hafnium vanadium oxide HfVO<sub>4</sub> (space group #12)
functional: r2SCAN+U with independent particles and r2SCAN+U's gap
polarization anisotropy of the absorption onset: 0.37 eV
high-frequency dielectric constant ε<sub>∞</sub> in the independent-particle approximation: 4.91
absorption coefficient at 589 nm: 2.95 per μm
maximum theoretical power conversion efficiency (PCE) of a solar absorber layer 50 nm thick: 5.3 %

olivine-type sodium lutetium germanate, gap: HSE06, wavelength: 589, thickness: 500
functional: r2SCAN with independent particles and HSE06's gap
polarization anisotropy of the absorption onset: 0.20 eV
absorption coefficient at 589 nm: 0.00 per μm
maximum theoretical power conversion efficiency (PCE) of a solar absorber layer 500 nm thick: 0.0 %
high-frequency dielectric constant ε<sub>∞</sub> in the independent-particle approximation: 3.01
Abbe number V<sub>d</sub>: 54.5